Simulation summary

Calculations on AlSn2VO8 (space group I-4) with PET-MAD-S 1.6 (machine-learned potential) yield a unit cell volume (24 atoms) of 246.7 Å³.
With GGA-PBEsol, we obtain for Ba2IrPtS6 (space group Fm-3m, no. 225) a unit cell volume of 860.8 Å³, a number of atoms in the cell of 40 and a volume per atom of 21.52 Å³.